Simulation summary

- tetragonal Sr3AlO4F [I4/mcm, #140]: phonons at Γ and the response to a field (r2SCAN) static permittivity, as AMSET was given it 17.1, polar phonon's effective energy 46 meV
- monoclinic La6AsP2S3 [C2/m, #12]: r2SCAN+rVV10 field gradient Vzz (As) 1.20 ×10²¹ V/m², field gradient's asymmetry (As) 0.05, quadrupole coupling size (As) 8.99 MHz, highest NQR line (As) 4.50 MHz, field gradient Vzz (P) 0.49 ×10²¹ V/m², field gradient's asymmetry (P) 0.03
- WFeB [Pnma]: DFT-r2SCAN electrons per atom (filled shells, W 5d) 4.9, band centre from the Fermi level (filled shells, W 5d) -3.82 eV, electrons per atom (filled shells, Fe 3d) 6.7, band centre from the Fermi level (filled shells, Fe 3d) -3.08 eV, electrons per atom (filled shells, B 2p) 2.8, band centre from the Fermi level (filled shells, B 2p) -4.68 eV
- orthorhombic Sr2ZrO4 [Pbam, #55], n-type carriers: HSE06 + SOC Seebeck coefficient at 600 K (doping 1e+18 per cm³) -553 μV/K, Seebeck coefficient at 600 K (doping 1e+19 per cm³) -356 μV/K, Seebeck coefficient at 600 K (doping 1e+20 per cm³) -173 μV/K, Seebeck coefficient at 600 K (doping 1e+21 per cm³) -58 μV/K